Calculated properties

| crystal | space group | method | remark | result |
|---|---|---|---|---|
| B6 Ca1 | Pm-3m, cubic | rev-vdW-DF2 | - | unit cell volume 70.49 Å³; number of atoms in the cell 7 |
| Au1 Cu1 Sn8 | C222, orthorhombic | GGA-PBEsol | - | conventional cell volume (20 atoms) 481.9 Å³ |
| Ba1 Ge1 La2 Se2 | P-3m1, trigonal | HSE | - | cell volume V (6 atoms) 191.9 Å³ |
| Cu4Rh | I4/m | optPBE-vdW | - | volume of the unit cell (10 atoms) 126.6 Å³; volume per atom 12.66 Å³ |
| Al3 As2 P1 | Pmm2, orthorhombic | GFN1-xTB (tight binding) | - | cell volume 258.1 Å³; number of formula units Z 2; volume per atom 21.51 Å³ |
| K2HCl | P4/mmm | GGA-PBEsol | - | unit cell volume (Z = 1) 109.7 Å³ |
| Cd1 Rb1 Sb1 | P4/nmm, tetragonal | r²SCAN | - | unit-cell volume (6 atoms) 207.4 Å³ |
| TiSF2 | P4/mmm | PET-OMAD-S (machine-learned potential) | - | cell volume (Z = 1) 69.57 Å³ |
| Ca1 Pt2 Ti1 Zr1 | I-4m2, tetragonal | SCAN+rVV10 | - | unit cell volume (10 atoms) 210.9 Å³; volume per atom 21.09 Å³ |
| Si2 Th3 | P4/mbm, tetragonal | GGA-PBE | - | unit cell volume (Z = 2) 255.9 Å³; volume per atom 25.59 Å³ |
| In1 Sb1 | - | GGA-PBEsol | - | unit cell volume 277.3 Å³; number of formula units Z 4 |
| Z-phase TaCrN | P4/nmm, tetragonal | LDA | - | unit cell volume (Z = 2) 64.15 Å³ |
| O1 Si1 Sr3 | Imma, orthorhombic | GGA-PBEsol | - | cell volume 495.7 Å³; number of atoms in the cell 20; volume per atom 24.78 Å³ |
| Ca1 Ga4 Pt6 Sr1 | P6/mmm, hexagonal | PET-MAD-S 1.6 (machine-learned potential) | - | cell volume V (12 atoms) 217.5 Å³ |
| Sn3N4 | P31c | GGA-PBE | - | unit cell volume 487.5 Å³; number of atoms in the cell 28 |
| orthoferrite YbFeO3 | Pnma | HSE | - | unit-cell volume 220.2 Å³; number of formula units Z 4 |
| ordered RuAs1.5P0.5 | Pm, monoclinic | GGA-PBEsol | - | unit cell volume (6 atoms) 95.81 Å³; volume per atom 15.97 Å³ |
| Cl4 Sr1 Zn1 | I4_1/a, tetragonal | HSE | - | unit cell volume 620.2 Å³; number of formula units Z 4; volume per atom 25.84 Å³ |
| Ba1 Pb3 S1 Se3 | I4/mmm, tetragonal | GGA-PBEsol | - | unit-cell volume (32 atoms) 943.7 Å³ |
| CsTaCl6 | C2/m | GGA-PBEsol | - | volume of the unit cell (16 atoms) 520.6 Å³ |
| Ag1 O6 Ta1 W1 | R3, rhombohedral | r²SCAN | - | conventional cell volume (hexagonal axes, 27 atoms) 348.0 Å³ |
| Hf4 Pd1 Rh1 | P4/mmm, tetragonal | GGA-PBEsol | - | conventional cell volume 111.0 Å³; number of atoms in the cell 6 |
| sulvanite-type Cu3TaS4 | P-43m | HSE | - | conventional cell volume 173.4 Å³; number of formula units Z 1; volume per atom 21.68 Å³ |
| Sr2CrSO6 | I4/m | PBE+U | - | unit-cell volume (Z = 2) 231.4 Å³; volume per atom 11.57 Å³ |
| Au2 Ba1 Sb2 | I4/mmm, tetragonal | r²SCAN | - | volume of the conventional unit cell (10 atoms) 270.4 Å³ |
| Fe9 Se8 | Fm-3m, cubic | GGA-PBEsol | doubtful | unit cell volume (Z = 4) 1106 Å³ |
| Ag1 In1 Mg1 Ni1 | F-43m, cubic | MACE-MPA-0 (machine-learned potential) | - | conventional cell volume 271.5 Å³; number of formula units Z 4 |
| Rh2IrAl3 | P4/mmm | GGA-PBEsol | - | cell volume V 79.20 Å³; number of formula units Z 1 |
| Ca6Pt2Au | P-31m | GGA-PBEsol | - | cell volume (9 atoms) 281.7 Å³ |
| Cl2 F2 Pd1 Rb2 | Pmm2, orthorhombic | optB88-vdW | - | unit cell volume (7 atoms) 177.7 Å³ |
| CdZn4O5 | R3m | SevenNet-0 (machine-learned potential) | - | volume of the conventional unit cell (hexagonal axes, 30 atoms) 397.7 Å³; volume per atom 13.26 Å³ |
| foordite SnNb2O6 | - | HSE | - | conventional cell volume (Z = 4) 467.3 Å³; volume per atom 12.98 Å³ |